Calculated properties

K4Pu3SbTe8 [R-3m]; r²SCAN+rVV10; d$_{NN}$(Sb–Te) 3.10 Å; d$_{NN}$(Pu–Te) 3.15 Å; d$_{NN}$(K–Te) 3.49 Å
ThSi2-type GdSi$_{2}$; r²SCAN; nearest-neighbour spacing d(Si–Si) 2.34 Å; d$_{NN}$(Gd–Si) 3.10 Å
H$_{12}$Ir$_{2}$Mg$_{3}$ [Cm]; r²SCAN; d$_{NN}$(Ir–H) 1.64 Å; d$_{NN}$(Mg–H) 2.06 Å
La$_{3}$P$_{4}$Sr [P2/c]; r²SCAN+rVV10; d$_{NN}$(La–P) 2.96 Å; d$_{NN}$(Sr–P) 3.09 Å
Nb-1212 (Cu$_{2}$GdNbO$_{8}$Sr$_{2}$) [I4/mcm]; r²SCAN+U; d$_{NN}$(Cu–O) 1.94 Å; d$_{NN}$(Nb–O) 1.95 Å; d$_{NN}$(Gd–O) 2.39 Å; d$_{NN}$(Sr–O) 2.73 Å
C$_{8}$H$_{12}$Cl$_{6}$N$_{4}$O$_{2}$Re [P2$_{1}$/c]; r²SCAN+rVV10; d$_{NN}$(O–H) 0.97 Å; d$_{NN}$(N–H) 1.07 Å; d$_{NN}$(C–H) 1.08 Å; d$_{NN}$(C–N) 1.31 Å; d$_{NN}$(H–Cl) 2.26 Å; d$_{NN}$(Re–Cl) 2.35 Å
C$_{19}$H$_{13}$ClN$_{2}$ [P$\bar{1}$]; r²SCAN+rVV10; d$_{NN}$(C–H) 1.08 Å; d$_{NN}$(C–N) 1.16 Å; nearest-neighbour spacing d(C–C) 1.39 Å; d$_{NN}$(C–Cl) 1.74 Å
Bi$_{2}$CaPd$_{5}$ [Immm]; r²SCAN; d$_{NN}$(Pd–Bi) 2.73 Å; d$_{NN}$(Ca–Pd) 2.91 Å
KThF5 [C2/c]; r²SCAN; d$_{NN}$(Th–F) 2.22 Å; d$_{NN}$(K–F) 2.74 Å
Cd$_{4}$Mg$_{3}$Zr [P4/mmm]; r²SCAN; d$_{NN}$(Mg–Cd) 3.00 Å; d$_{NN}$(Zr–Cd) 3.03 Å
CsAs2Se3 [Pnma]; r²SCAN+rVV10; d$_{NN}$(As–Se) 2.35 Å; d$_{NN}$(Cs–Se) 3.56 Å
Cs2USbS6 [R-3m]; r²SCAN+rVV10; d$_{NN}$(U–S) 2.49 Å; d$_{NN}$(Sb–S) 2.51 Å; d$_{NN}$(Cs–S) 3.70 Å
HfNb$_{8}$Zr$_{3}$ [R3m]; r²SCAN; nearest-neighbour spacing d(Nb–Nb) 2.76 Å; d$_{NN}$(Hf–Nb) 3.23 Å; d$_{NN}$(Zr–Nb) 3.23 Å
Ni$_{10}$SrY [Pmmm]; r²SCAN; nearest-neighbour spacing d(Ni–Ni) 2.38 Å; d$_{NN}$(Y–Ni) 2.78 Å; d$_{NN}$(Sr–Ni) 2.88 Å
Ca$_{2}$Sn$_{3}$SrTe$_{6}$ [C2/m]; r²SCAN+rVV10; d$_{NN}$(Sn–Te) 3.12 Å; d$_{NN}$(Ca–Te) 3.18 Å; d$_{NN}$(Sr–Te) 3.27 Å
CsNaMoO$_{4}$·2H$_{2}$O [P2$_{1}$2$_{1}$2$_{1}$]; r²SCAN; d$_{NN}$(O–H) 0.98 Å; d$_{NN}$(Mo–O) 1.77 Å; d$_{NN}$(Na–O) 2.37 Å; d$_{NN}$(Cs–O) 2.99 Å
Fe$_{6}$Sn$_{6}$Zr [P6/mmm]; r²SCAN; nearest-neighbour spacing d(Fe–Fe) 2.68 Å; d$_{NN}$(Fe–Sn) 2.70 Å; d$_{NN}$(Zr–Sn) 2.93 Å
SrYAgTe2Se [Cmcm]; r²SCAN+rVV10; d$_{NN}$(Ag–Se) 2.66 Å; d$_{NN}$(Ag–Te) 2.76 Å; d$_{NN}$(Y–Se) 2.95 Å; d$_{NN}$(Sr–Se) 3.15 Å
Ag$_{14}$SnZn [Amm2]; r²SCAN; nearest-neighbour spacing d(Ag–Ag) 2.87 Å; d$_{NN}$(Ag–Zn) 2.89 Å; d$_{NN}$(Ag–Sn) 2.91 Å
CoO$_{4}$Sr$_{2}$ [Cmce]; r²SCAN+U; d$_{NN}$(Co–O) 1.76 Å; d$_{NN}$(Sr–O) 2.47 Å
Bi$_{2}$CuS$_{5}$Sb [Cmc2$_{1}$]; r²SCAN; d$_{NN}$(Cu–S) 2.30 Å; d$_{NN}$(Sb–S) 2.52 Å; d$_{NN}$(Bi–S) 2.63 Å
DyFO$_{4}$S [Pnma]; r²SCAN; d$_{NN}$(S–O) 1.45 Å; d$_{NN}$(Dy–F) 2.18 Å
AuLa$_{2}$Pd$_{4}$Si$_{3}$ [P$\bar{4}$m2]; r²SCAN; d$_{NN}$(Pd–Si) 2.37 Å; d$_{NN}$(Pd–Au) 2.65 Å; d$_{NN}$(La–Pd) 3.21 Å
AcGeO$_{6}$Pt [P312]; r²SCAN; d$_{NN}$(Ge–O) 1.90 Å; d$_{NN}$(Pt–O) 1.98 Å; d$_{NN}$(Ac–O) 2.53 Å